Calculated properties

Q: What does r2SCAN give for trigonal Cs<sub>3</sub>RbMn<sub>2</sub>Br<sub>9</sub> (P-3m1, trigonal)?
A: The magnetic Curie temperature is 199 K, the magnetic ordering temperature in the mean-field approximation is 438 K, the T<sub>CW</sub> is 438 K and the total magnon bandwidth W<sub>mag</sub> is 83 meV.

Q: What does r2SCAN give for orthorhombic Ba<sub>8</sub>Sr (Cmcm, orthorhombic)?
A: The elastic stiffness constant C<sub>11</sub> is 18.8 GPa, the elastic stiffness constant C<sub>12</sub> is 8.6 GPa, the elastic stiffness constant C<sub>13</sub> is 2.0 GPa, the elastic stiffness constant C<sub>22</sub> is 18.8 GPa, the elastic stiffness constant C<sub>23</sub> is 1.9 GPa and the elastic stiffness constant C<sub>33</sub> is 18.5 GPa.

Task: estimate the r2SCAN result for MgAuO2 (Cmmm).
Answer: electric field gradient V<sub>zz</sub> at Mg -1.47 ×10²¹ V/m², electric field gradient asymmetry η at the magnesium nucleus 0.34, modulus of the magnesium nuclear quadrupole coupling e²Qq/h 7.06 MHz and highest nuclear quadrupole resonance frequency of magnesium 2.07 MHz

Task: estimate the r2SCAN+U result for Ba2CuHgO4 (P4/mmm).
Answer: per-atom electron population of the occupied O(2p) states 5.2 and oxygen 2p band centre (filled states only, valence band top at zero) -2.55 eV

Task: estimate the r2SCAN result for LaY2AlN (P4/mmm).
Answer: absorption cross section per unit volume of a small sphere in water from 400 to 700 nm 19 μm²/μm³ and absorption cross section per unit volume of a small sphere in water from 700 to 1350 nm 3.3 μm²/μm³

Q: What does r2SCAN + spin-orbit coupling give for trigonal KTlReF<sub>6</sub> (P-31c, trigonal)?
A: The magnetic anisotropy constant K is 8.32 MJ/m³, the magnetocrystalline energy is 8.8 meV per magnetic atom, the magnetic anisotropy field H<sub>K</sub> is 100 T, the magnetic hardness parameter κ is 15.67, the theoretical (BH)_max is 8 kJ/m³ and the magnetic polarization J (spin only) is 0.21 T.

Q: What does HSE12s give for monoclinic Y<sub>5</sub>ScNi<sub>2</sub>Zn<sub>4</sub> (C2/m, monoclinic)?
A: The atomic volume is 21.2 Å³ per atom.

Task: estimate the r2SCAN result for rhombohedral La<sub>3</sub>Ir<sub>7</sub>Cu<sub>2</sub> (R-3m, rhombohedral).
Answer: per-atom electron population of the occupied Cu(3d) states 9.6 and DOS-weighted average of E − E<sub>F</sub> over occupied Cu 3d states -3.11 eV